Calculated properties

tetragonal Ni2Si2V [P4/mbm, no. 127] was studied in GGA-PBEsol, where its elastic modulus C33 equals 343.2 GPa, its elastic modulus C44 equals 78.08 GPa, its Hill-averaged Poisson ratio equals 0.307, its speed of sound (longitudinal, polycrystalline) equals 7.151 km/s, its speed of sound (shear waves, polycrystal) equals 3.775 km/s and its θ_D from elastic constants equals 557.6 K. Within r2SCAN meta-GGA, trigonal AlF6K2 [P-3m1, no. 164] (external pressure of 15 GPa) is found to have an elastic modulus C33 of 147.5 GPa, an elastic modulus C44 of 31.44 GPa, a Hill-averaged Poisson ratio of 0.370, a speed of sound (longitudinal, polycrystalline) of 6.497 km/s, a speed of sound (shear waves, polycrystal) of 2.951 km/s and a θ_D from elastic constants of 446.3 K.